First-principles data

According to r²SCAN+U, CuIrF6 [C2/c] has an energy above the convex hull of 0.0 meV per atom, a density ρ of 6.32 g/cc and a formation energy E_f calculated with spin–orbit coupling (SOC) of -1.773 eV atom⁻¹.
At the r2SCAN meta-GGA level, HfFeAl [P-62m] shows a net magnetic moment μ of 0.10 Bohr magnetons per atom.
At the r²SCAN shifted to the HSE06 gap level, FrPuO4 [P4/mmm] shows a calculated onset energy in excess of the band gap Eg of 0.42 eV, a direct-transition absorption onset at α = 10 × 10⁴ cm⁻¹ of 2.77 eV, an α at 589 nm (direct transitions only) of 0.00 per μm and an ideal solar cell efficiency for a 0.5 μm thick absorber with direct absorption only of 8.7 %.
At the r²SCAN+rVV10 level, a rhombohedral PdCoO2(01-12)/cubic Cu(110) junction, coincidence cell 3 shows a work of separation of 2.11 J/m^2, a smallest cross-interface atomic separation of 1.98 Å and a contact potential difference (CPD) of 0.461 eV.
At the r2SCAN meta-GGA level, AgAu6Ga2 [Amm2] shows a bare Drude plasma energy of 5.97 eV, an unscreened plasma energy (minimum over polarisation directions) of 5.73 eV, a −Re(ε)/Im(ε) at a wavelength of 633 nm of 1.1, an αs (opaque sample) of 25 %, a VLT (10 nm film) of 24 % and an energy width ΔE of the hyperbolic window of 0.00 eV.
At the r²SCANh level, Ag2ZnSiO4 [Pc] shows a formation energy of -1.64 eV atom⁻¹.
According to r2SCAN meta-GGA, MgAgZn4 [F-43m] has a room-temperature resistivity of 11.0 μΩ cm.
At the r2SCAN meta-GGA level, Ru2Zn2Ge [P4/mbm] shows a worst-axis resistivity scaling figure of merit ρ0 × λ of 35.5 ×10⁻¹⁶ Ω m².